zinc beryllium selenide (ZnBeSe₂) (P3m1), evaluated at temperature T = 600 K; DFT (r2SCAN); frequency at 50% cumulative lattice thermal conductivity for 100 nm grains 80 cm-1; frequency at 90% cumulative lattice thermal conductivity for 100 nm grains 151 cm-1
strontium scandium zirconium arsenide (Sr₃Sc₂ZrAs₆) (C2/m); r²SCAN+rVV10; real part of the dielectric function at 633 nm 3.7; imaginary relative permittivity (2nk) at 633 nm 9.5